Task: estimate the r2SCAN+rVV10 with HSE06 band edges result for an antimony-on-scandium antisite (Sb_Sc) in CuScSb2S5 (Cmc21, orthorhombic) (remark: further charges may be stable).
Answer: zero phonon line (electron capture at charge +2) 1.26 eV, relaxation energy (electron capture at charge +2) 0.31 eV, mean phonon energy (electron capture at charge +2) 32 meV, lower bound on the Huang Rhys factor (electron capture at charge +2) 9.7, classical barrier to nonradiative capture (electron capture at charge +2) 0.74 eV and emission peak if radiative (electron capture at charge +2) 0.95 eV

Q: What does DFT (r2SCAN) give for Sc3CoB7 (Cmcm)?
A: The permittivity at 633 nm (ε1) is 7.3 and the permittivity at 633 nm (ε2) is 14.

Task: estimate the hybrid DFT (HSE06) result for Ba2NiTaO6 (Fm-3m, cubic).
Answer: computed gap of one spin 4.40 eV

Q: What does r2SCAN+U give for Co2Mn3O8 (Pmn21, orthorhombic)?
A: The formation energy is -1.72 eV/atom.

Task: estimate the DFT (r2SCAN) result for a (001)-oriented surface of LaZn2GaAl (Imm2, orthorhombic) (top layer La, then Ga).
Answer: work function 2.33 eV

Task: estimate the DFT (r2SCAN) result for Sc2Ni3IrGe4 (P-4m2, tetragonal).
Answer: elastic constant (C11) 212 GPa, elastic constant (C12) 100 GPa, elastic constant (C13) 137 GPa, elastic constant (C33) 211 GPa, elastic constant (C44) 56.7 GPa and elastic constant (C66) 71.1 GPa

Q: What does hybrid DFT (HSE06) give for Na2PbHgCl6 (R3)?
A: The computed band gap is 3.43 eV.

Q: What does r2SCAN+rVV10 with HSE06 band edges give for S vacancy in Cu2HgSiTe3S (Cm) (in the growth that favours it most)?
A: The formation energy with Fermi level in mid gap is 1.05 eV.